Calculated properties

Calculations on Pb3ZrTi2O9 (Cmmm) with revPBE yield a unit cell volume of 406.0 Å³ and a number of atoms in the cell of 30.

With SevenNet-l3i5 (machine-learned potential), we obtain for Ge1 Hf1 O8 Zn4 (C2/m) a unit-cell volume (Z = 2) of 324.1 Å³ and a volume per atom of 11.57 Å³.

With r²SCAN, we obtain for As1 Ga5 P4 (Imm2) a unit-cell volume of 414.3 Å³, a number of formula units Z of 2 and a volume per atom of 20.72 Å³.

With GGA-PBEsol, we obtain for calcium zinc silicide (Ca3Zn2Si4) (C2/m) a unit cell volume (Z = 2) of 365.5 Å³.

With r2SCANh, we obtain for HgMoN2 (P63mc) a unit cell volume (8 atoms) of 97.92 Å³.

Calculations on neptunium silicide (NpSi3) (P4/mmm) with OFR2 yield a volume of the unit cell (Z = 1) of 63.13 Å³ and a volume per atom of 15.78 Å³.

Calculations on Hg2 Se3 Te3 Zn4 (P3m1) with LDA yield a unit cell volume (Z = 1) of 314.2 Å³ and a volume per atom of 26.19 Å³.

With GGA-PBEsol, we obtain for Pt2Zn intermetallic (Pmma) a conventional cell volume (36 atoms) of 517.7 Å³ and a volume per atom of 14.38 Å³.

Calculations on tantalum titanium bismuth phosphide (TaTi3Bi2P2) (P3m1) with r²SCAN yield a unit cell volume (8 atoms) of 151.5 Å³.

Calculations on TiTa2Co9 intermetallic (P4/mmm) with LAK yield a cell volume V of 144.2 Å³ and a number of formula units Z of 1.

Calculations on monoclinic Ga2S3 (Cc) with r²SCAN yield a cell volume (20 atoms) of 439.4 Å³.

With MS2, we obtain for BeNi intermetallic (Pm-3m) a unit cell volume (2 atoms) of 17.05 Å³.

Calculations on Pt3Ge2Sb (Cmcm) with r2SCAN+rVV10 yield a unit cell volume of 436.8 Å³ and a number of formula units Z of 4.

With r2SCAN+rVV10, we obtain for barium nickel protactinium sulfide (Ba2NiPaS5) (Cmc21) a cell volume of 914.4 Å³ and a number of formula units Z of 4.

With r²SCAN, we obtain for beta-Ti3Au (Pm-3n) a volume of the unit cell of 131.5 Å³, a number of formula units Z of 2 and a volume per atom of 16.43 Å³.

Calculations on B1 Cd1 Ga1 O4 (I-4) with r²SCAN yield a cell volume (Z = 2) of 164.2 Å³ and a volume per atom of 11.73 Å³.

Calculations on Li2NiIn intermetallic (F-43m) with PET-OMat-S (machine-learned potential) yield a volume of the conventional unit cell (16 atoms) of 237.0 Å³ and a volume per atom of 14.81 Å³.

Calculations on cadmium tin nitride (CdSnN2) (Pmc21) with r²SCAN yield a cell volume V (8 atoms) of 124.6 Å³.

With r2SCAN+rVV10, we obtain for pilsenite (Bi4Te3) (R-3m) a cell volume (hexagonal axes) of 727.4 Å³ and a number of atoms in the cell of 21.

Calculations on Sn4SSe3 (Pm) with LDA yield a unit-cell volume of 197.3 Å³ and a number of atoms in the cell of 8.

Calculations on Hg2Zn2Se3Te (P-4m2) with WC yield a cell volume V of 218.1 Å³, a number of formula units Z of 1 and a volume per atom of 27.27 Å³.

Calculations on calcium iron oxide (Ca3Fe2O7) (Cmc21) with r2SCAN+U yield a cell volume V of 549.6 Å³ and a number of formula units Z of 4.

With HSE03, we obtain for hafnium zirconium carbide (HfZrC) (Pmn21) a cell volume of 100.3 Å³, a number of formula units Z of 2 and a volume per atom of 16.71 Å³.

Calculations on fluorite-type SrCl2 with GGA-PBE yield a unit-cell volume (12 atoms) of 349.1 Å³.

With MACE-MPA-0 (machine-learned potential), we obtain for C1 Hf2 N3 Nb2 (Cmmm) a unit cell volume of 183.7 Å³ and a number of formula units Z of 2.

Calculations on As1 Ge1 Ni5 (P4/mmm) with HISS yield a cell volume V of 81.30 Å³, a number of atoms in the cell of 7 and a volume per atom of 11.61 Å³.

With GGA-PBEsol, we obtain for Ta3Ga (Pmmn) a cell volume V of 135.3 Å³ and a number of formula units Z of 2.

Calculations on Sc2NiIr intermetallic (Fm-3m) with r²SCAN yield a unit cell volume (16 atoms) of 258.6 Å³ and a volume per atom of 16.16 Å³.

Calculations on Ag2 Ga4 Hg1 Y2 Zn1 (C222) with LDA yield a volume of the unit cell of 369.4 Å³ and a number of formula units Z of 2.

With r2SCAN+U, we obtain for bismuth cobalt manganese oxide (Bi2CoMnO6) (C2/c) a conventional cell volume (Z = 4) of 476.8 Å³.

Calculations on silver chromium fluoride (AgCrF4) (Fdd2) with r2SCAN+U yield a unit cell volume (Z = 8) of 614.9 Å³ and a volume per atom of 12.81 Å³.

Calculations on palladium boride (Pd9B) (P-31m) with GGA-PBEsol yield a conventional cell volume of 139.4 Å³ and a number of formula units Z of 1.